Calculated properties

## CuAu-I Ga₀.₅Al₀.₅As, p-type transport
PBEsol on HSE06 bands+SOC results
highest phonon energy: 48 meV

## rhombohedral Mo₂C in R3̄m, rhombohedral
r²SCAN results
highest phonon energy: 86 meV

## hexagonal Pd₃Zr₃Mg₂ in P6₃/mcm, hexagonal
r²SCAN results
highest phonon energy: 50 meV

## NdCoAl4 in Pmma
r²SCAN results
highest phonon energy: 57 meV

## TiP-type HfAs
r²SCAN results
highest phonon energy: 32 meV

## tetragonal NiScC₂ in P4/nmm, tetragonal
r²SCAN results
highest phonon energy: 170 meV

## CsCl-type ZnY
r²SCAN results
highest phonon energy: 22 meV

## tetragonal Zn₁₂Y in I4/mmm, tetragonal
r²SCAN results
highest phonon energy: 35 meV

## tetragonal Al₆AuCuY₂ in P4mm, tetragonal
r²SCAN results
highest phonon energy: 48 meV

## monoclinic ordered Zr₀.₅Ti₀.₅Te₂ in P2/m, monoclinic
r²SCAN results
highest phonon energy: 31 meV

## D1a Ni₄Mo
r²SCAN results
highest phonon energy: 36 meV

## cubic Ga₃Er in Pm3̄m, cubic
r²SCAN results
highest phonon energy: 24 meV

## trigonal PtB in P3̄m1, trigonal
PBEsol+SOC results
highest phonon energy: 85 meV

## chalcopyrite CuGaS2 in I-42d, electrons
PBEsol on HSE06 bands results
highest phonon energy: 48 meV

## hexagonal CuMg₄La in P6̄2m, hexagonal
r²SCAN results
highest phonon energy: 36 meV

## L21 SnZrNi₂
r²SCAN results
highest phonon energy: 27 meV

## Y3SiTe2 in Immm
r²SCAN results
highest phonon energy: 40 meV

## tetragonal Ta₂La₃N₆ in I4/mmm, tetragonal
PBEsol+SOC results
highest phonon energy: 110 meV